| crystal | symmetry | case | theory | remark | result |
|---|---|---|---|---|---|
| AlGaTe5 | I-4 | - | GGA-PBEsol | - | hole effective mass (harmonic mean over directions) 0.381 m_e; Voigt–Reuss–Hill shear modulus 19.66 GPa; Young's modulus (Voigt–Reuss–Hill average) 45.67 GPa; highest phonon frequency at q = 0 for the cell used in the calculation 314.6 1/cm; formation energy referenced to the I4/m phases of Ga2Te5 and Al2Te5 0.957 meV per atom; Poisson's ratio (Voigt–Reuss–Hill average) 0.161 |
| PbCdOCl2 | P2_1/c | - | r2SCAN+rVV10 | - | hole effective mass (harmonic mean over directions) 2.064 m_e |
| Ag3InP2O8 | C2/m | +3% biaxial strain parallel to (001) | GGA-PBEsol | doubtful | hole effective mass (harmonic mean over directions) 4.068 m_e |
| Ca2NBr | R3m | - | LDA | doubtful | hole effective mass (harmonic mean over directions) 2.774 m_e |
| SrPdSb2O6 | R3 | same cell size and shape as SrPdBi2O6 | GGA-PBEsol | doubtful | hole effective mass (harmonic mean over directions) 5.509 m_e |
| NaSnF2Br | P21/m | on the lattice of NaSnF2Cl | GGA-PBEsol | - | hole effective mass (harmonic mean over directions) 1.141 m_e |
| BaSrPBr | R3m | - | HSE | doubtful | hole effective mass (harmonic mean over directions) 2.848 m_e |
| Cs2BaHg2S4 (cesium barium mercury sulfide) | C2/m | - | r²SCAN | doubtful | hole effective mass (harmonic mean over directions) 0.860 m_e |